Calculated properties

## CaO(100)/AgInO2(01-12) interface
r²SCAN+rVV10 results
W_sep: 1.43 J/m2
minimum atom–atom distance between film and substrate: 2.25 Å
dipole-induced potential shift at the interface: -1.83 eV

## P63cm GdInO3(10-10) on Cmc21 Ag2GeS3(010)
r²SCAN+rVV10 results
W_sep: 1.11 J/m2
minimum atom–atom distance between film and substrate: 1.80 Å
dipole-induced potential shift at the interface: -1.44 eV

## Fm-3m Cs2ZrCl6(100) on I-42m Zr3GeO8(001)
r²SCAN+rVV10 results
W_sep: 0.25 J/m2
minimum atom–atom distance between film and substrate: 3.10 Å
dipole-induced potential shift at the interface: -1.32 eV

## NbTe4(110)/Ca3SiO(100) interface
r²SCAN+rVV10 results
remark: this method failed a lab check: work of separation
W_sep: 1.53 J/m2

## Cmm2 V2MoO8(100) on Fd-3m Si(111), fit 3
r²SCAN+rVV10 results
W_sep: 2.61 J/m2
minimum atom–atom distance between film and substrate: 1.65 Å
dipole-induced potential shift at the interface: 1.73 eV

## TiSe2(0001)/AgCl(110) interface
r²SCAN+rVV10 results
remark: this method failed a lab check: work of separation
W_sep: 0.386 J/m2

## Y2MoO6(010)/BeO(10-10) interface
r²SCAN+rVV10 results
W_sep: 1.22 J/m2
minimum atom–atom distance between film and substrate: 1.60 Å
dipole-induced potential shift at the interface: -0.71 eV

## cubic TaN(100)/PtAl(100) interface
r²SCAN+rVV10 results
W_sep: 2.23 J/m2
minimum atom–atom distance between film and substrate: 2.63 Å
contact potential difference: -1.41 eV

## Nb5B6(010)/MgTe(10-10) interface
r²SCAN+rVV10 results
remark: this method failed a lab check: work of separation
W_sep: 1.48 J/m2

## NaCl(100)/Ba2ZnO3(001) interface, lattice match 2
r²SCAN+rVV10 results
W_sep: 0.419 J/m2
minimum atom–atom distance between film and substrate: 2.24 Å
dipole-induced potential shift at the interface: 0.593 eV

## BP(111)B/4H SiC(0001)A interface
r²SCAN+rVV10 results
W_sep: 6.33 J/m2
minimum atom–atom distance between film and substrate: 1.75 Å
dipole-induced potential shift at the interface: 1.31 eV

## P41212 SiO2(001) on P42/nmc HfO2(100), fit 3
r²SCAN+rVV10 results
W_sep: 2.51 J/m2
minimum atom–atom distance between film and substrate: 1.64 Å
dipole-induced potential shift at the interface: 3.21 eV

## NbAs(103)/Sr2Si(001) interface
r²SCAN+rVV10 results
remark: this method failed a lab check: work of separation
W_sep: 1.61 J/m2

## IrO2(101)/Re(10-10) interface
r²SCAN+rVV10 results
W_sep: 4.36 J/m2
minimum atom–atom distance between film and substrate: 2.17 Å
contact potential difference: 0.56 eV

## LiTl(100)/ScNi2(100) interface, lattice match 3
r²SCAN+rVV10 results
W_sep: 2.34 J/m2
minimum atom–atom distance between film and substrate: 2.57 Å
contact potential difference: -0.492 eV

## RuAl(110) on HfO2(−111) (baddeleyite structure)
r²SCAN+rVV10 results
remark: this method failed a lab check: a work of adhesion's change between two substrates
W_sep: 1.49 J/m2
W_adh (upper limit 2 × metal surface energy): 1.49 J/m2
contact angle: 117 °

## CuAl(10-1)/hexagonal GaN(10-10) interface
r²SCAN+rVV10 results
remark: this method failed a lab check: work of separation
W_sep: 2.20 J/m2

## TaC(100)/cubic ZrO2(111) interface
r²SCAN+rVV10 results
remark: this method failed a lab check: work of separation
W_sep: 1.40 J/m2

## LaSe(100)/InAs(100) interface
r²SCAN+rVV10 results
remark: this method failed a lab check: work of separation
W_sep: 1.35 J/m2

## Sr2TiO4(110)/AlF3(01-12) interface
r²SCAN+rVV10 results
W_sep: 1.34 J/m2
minimum atom–atom distance between film and substrate: 1.80 Å
dipole-induced potential shift at the interface: -3.16 eV

## MgB7(011)/MoSe2(0001) interface, lattice match 2
r²SCAN+rVV10 results
W_sep: 0.685 J/m2
minimum atom–atom distance between film and substrate: 2.18 Å
dipole-induced potential shift at the interface: 0.348 eV

## MnPd(101)/Mg2V2O7(001) interface
r²SCAN+rVV10 results
remark: this method failed a lab check: work of separation
W_sep: 1.05 J/m2

## Tl(0001) on an YOF(0001) substrate
r²SCAN+rVV10 results
remark: this method failed a lab check: a work of adhesion's change between two substrates
W_sep: 0.33 J/m2
W_adh (upper limit 2 × metal surface energy): 0.33 J/m2
contact angle: 107 °

## Zr(0001) on a Hf-terminated SrHfO3(010) substrate
r²SCAN+rVV10 results
remark: this method failed a lab check: a work of adhesion's change between two substrates
W_sep: 1.95 J/m2
W_adh (upper limit 2 × metal surface energy): 1.95 J/m2
contact angle: 90.1 °

## C2/m CuAl(11-2) on Im-3m W(110)
r²SCAN+rVV10 results
W_sep: 4.16 J/m2
minimum atom–atom distance between film and substrate: 2.44 Å
contact potential difference: -0.600 eV

## TbZn(110)/NbGa3(112) interface
r²SCAN+rVV10 results
W_sep: 2.71 J/m2
minimum atom–atom distance between film and substrate: 2.52 Å
contact potential difference: -0.65 eV

## MgSe2(100)/NaBr(100) interface, lattice match 2
r²SCAN+rVV10 results
W_sep: 0.188 J/m2
minimum atom–atom distance between film and substrate: 2.92 Å
dipole-induced potential shift at the interface: 0.355 eV

## TiO2(110) (P4_2/mnm)/GaSb(110) interface
r²SCAN+rVV10 results
W_sep: 0.29 J/m2
minimum atom–atom distance between film and substrate: 1.89 Å
dipole-induced potential shift at the interface: 1.06 eV

## P-3m1 Ag2F(10-10) on R-3m Sb2Te3(0001)
r²SCAN+rVV10 results
remark: this method failed a lab check: work of separation
W_sep: 0.67 J/m2

## In(101)/Cr2AlC(10-10) interface, lattice match 4
r²SCAN+rVV10 results
W_sep: 1.74 J/m2
minimum atom–atom distance between film and substrate: 2.36 Å
contact potential difference: -0.458 eV

## MoO3(100)/rhombohedral BaTiO3(11-20) interface
r²SCAN+rVV10 results
W_sep: 0.320 J/m2
minimum atom–atom distance between film and substrate: 2.69 Å
dipole-induced potential shift at the interface: 0.379 eV

## tetragonal BaTiO3(100)/SnTe(100) interface
r²SCAN+rVV10 results
W_sep: 0.57 J/m2
minimum atom–atom distance between film and substrate: 2.21 Å
dipole-induced potential shift at the interface: -0.28 eV